Sn2H3Br in Cmcm, no. 63
functional: r2SCANh
computed smallest direct gap: 1.705 eV

Ta2Fe3Ru in P63/mmc, no. 194
functional: r²SCAN
volume: 14 Å³ per atom

Sr2YPSe6 in P-1, no. 2
functional: r²SCAN
volume: 30 Å³ per atom

TlCa2PuBr8 in P2/m
functional: r2SCAN+rVV10
mean electron effective mass: 35.00 electron masses

Cs2CeBr2Cl4 in I4/mmm, no. 139
functional: HSE06
computed band gap: 2.9 eV

hexagonal Co3N
functional: r²SCAN
formation energy: 0.2 eV per atom

Ca6Al2N in I4/mmm, no. 139
functional: r²SCAN
electrons outside the atoms per formula unit: 0.52

VW2Pt8 in C2/m, no. 12
functional: r²SCAN
volume: 15 Å³ per atom

ZnBeSi2N4 in I-4, P on Si's site, site 2b at 0 0 0.5
functional: r2SCAN with HSE06 band edges
transition level above valence band (+1/0): 4.71 eV
transition level below conduction band (+1/0): 0.07 eV

KLaUS4 in Imma, no. 74
functional: r2SCAN+rVV10
energy above hull: 121 meV/atom
cohesive energy: 5.31 eV/atom
density: 4.11 g/cm³
formation energy with spin-orbit coupling: -1.955 eV/atom

Sc3InS6 in R3, no. 146, Cr substituting for Sc, 3a (0, 0, 0.2)
functional: r2SCAN with HSE06 band edges
emission width at 300 K (hole capture at charge -1): 0.34 eV

V5CAs3 in P63/mcm, no. 193
functional: r²SCAN
electrons per atom (filled shells, V 3d): 4.1
band centre from the Fermi level (filled shells, V 3d): -2.46 eV
electrons per atom (filled shells, C 2p): 3.3
band centre from the Fermi level (filled shells, C 2p): -4.64 eV
electrons per atom (filled shells, As 4s): 1.5
band centre from the Fermi level (filled shells, As 4s): -12.74 eV